{"formula": "Hf2Cu2In", "sg": "P4/mbm", "xc": "r2SCAN", "remark": "metallic, and in good metals electrons carry most of the heat", "K/G": 2.48, "longitudinal wave velocity [km s⁻¹]": 4.25, "sound velocity vT (shear mode) [km s⁻¹]": 2.18, "Debye sound velocity vD [km s⁻¹]": 2.44, "Debye characteristic temperature [K]": 280, "minimum lattice thermal conductivity κ_min [W/mK]": 0.71}
{"formula": "NbMnRuAl", "sg": "F-43m", "xc": "r2SCAN", "remark": "metallic, and in good metals electrons carry most of the heat", "K/G": 2.42, "longitudinal wave velocity [km s⁻¹]": 5.70, "sound velocity vT (shear mode) [km s⁻¹]": 2.94, "Debye sound velocity vD [km s⁻¹]": 3.29, "Debye characteristic temperature [K]": 400, "minimum lattice thermal conductivity κ_min [W/mK]": 1.1}
{"formula": "Ca3Pt2Ag", "sg": "P4/mmm", "xc": "r2SCAN", "remark": "metallic, and in good metals electrons carry most of the heat", "K/G": 2.17, "longitudinal wave velocity [km s⁻¹]": 3.59, "sound velocity vT (shear mode) [km s⁻¹]": 1.92, "Debye sound velocity vD [km s⁻¹]": 2.14, "Debye characteristic temperature [K]": 227, "minimum lattice thermal conductivity κ_min [W/mK]": 0.52}
{"formula": "La4CoRu", "sg": "P2_1/c", "xc": "r2SCAN", "remark": "metallic, and in good metals electrons carry most of the heat", "K/G": 2.74, "longitudinal wave velocity [km s⁻¹]": 3.23, "sound velocity vT (shear mode) [km s⁻¹]": 1.60, "Debye sound velocity vD [km s⁻¹]": 1.80, "Debye characteristic temperature [K]": 170, "minimum lattice thermal conductivity κ_min [W/mK]": 0.36}